First-principles data

When HfSn2GeO8 (Cmm2, no. 35) is calculated with vdW-DF2, the unit-cell volume (24 atoms) is 308.6 Å³.
When BeZnGe2N4 (I-4) is calculated with BEEF-vdW, the conventional cell volume (16 atoms) is 170.0 Å³.
We ran SOGGA on Rb4HClBr2 (P2/m, no. 10) and found that its conventional cell volume (8 atoms) is 285.9 Å³ and its volume per atom is 35.73 Å³.
When Mg2AlSbN4 (Pmn2_1, no. 31) is calculated with DFT-r2SCAN, the cell volume (Z = 2) is 200.4 Å³.
We ran MS0 on Au2CuBi (P4/mmm, no. 123) and found that its volume of the conventional unit cell is 73.88 Å³ and its number of formula units Z is 1.
When K3Y4Te8 (C2/m, no. 12) is calculated with r²SCAN+rVV10, the cell volume V (Z = 2) is 1056 Å³ and the volume per atom is 35.21 Å³.
We ran r²SCAN+rVV10 on SrHI (P4/nmm) and found that its cell volume V is 155.2 Å³ and its number of formula units Z is 2.
When VMn2 (I4/mmm) is calculated with DFT-PBEsol, the conventional cell volume (Z = 2) is 66.59 Å³.